* (31-2)-oriented Y5NiS4 surface (C2/m): the study of adsorption in HSE06+D4 (starting from r²SCAN's structures) ΔE_ads(CO) at the HSE06-D4 level -2.39 eV
* BaSi6ON8 (Imm2): r2SCAN b-axis hole mass mh,b 1.5 m₀, hole effective mass along a 2.4 m₀, c-axis hole effective mass 9.0 m₀
* YNi4Ge2 (P42/mnm): r2SCAN ε1 at 633 nm -5.8, imaginary dielectric function ε2(633 nm) 18
* CdS (P63mc): r2SCAN implicit (volume expansion) part of the temperature derivative of the energy gap at 300 K -0.03 meV/K, ΔEg from zero-point lattice expansion -10 meV, ΔEg(300 K) from thermal expansion (incl. zero-point) -14 meV
* HfP2Se6 (R3): r²SCAN and r²SCAN+rVV10 largest ωLO among the polar modes 503 cm-1
* InGa7Se6S2 (P3m1), +2% uniaxial strain along [11-20], other dimensions held: MACE-MPA-0+D3(BJ) (machine-learned potential) E(ε) − E(0) 2.411 meV/atom, σ (uniaxial, tension positive) 1.535 GPa
* double perovskite Pr2MgIrO6: r2SCAN Bader partial charge averaged over Pr sites 2.21 e, Bader partial charge averaged over Mg sites 1.76 e, Bader partial charge averaged over Ir sites 1.69 e, Bader partial charge averaged over O sites -1.31 e
* Ru3CoNiAl5 (P4mm), at 4 GPa: r2SCAN atomic volume 12 Å^3/atom